Calculated properties

NaCu4Te2Se [R3m]; r2SCAN; mean atomic volume 20.9 Å^3/atom
CaPdCd [Pnma]; r2SCAN; flat-surface solar absorptance 33 %; LSPR quality factor −ε′/ε″ (λ = 633 nm) 0.79; spectral reflectance at 633 nm 67 %; daylight transmittance at a film thickness of 10 nm 37 %